With r2SCAN+rVV10, we obtain for SnP2Se3S3 (R3) (at 600 K) a lattice thermal conductivity (a) of 2.1 W/(m K), a lattice thermal conductivity (b) of 2.1 W/(m K) and a lattice thermal conductivity (c) of 0.61 W/(m K).
Calculations on monoclinic Al$_2$Si$_2$O$_7$ (#15) (at 600 K) with r²SCAN yield a lattice thermal conductivity of 9.6 W/(m K), an isotopically pure lattice thermal conductivity of 9.6 W/(m K), a lattice thermal conductivity in 100 nm grains of 6.5 W/(m K), a lattice thermal diffusivity of 2.9 mm²/s, an isochoric heat capacity of 3.35 MJ/(m³ K) and a heat capacity weighted anharmonic linewidth percent of frequency of 1.8.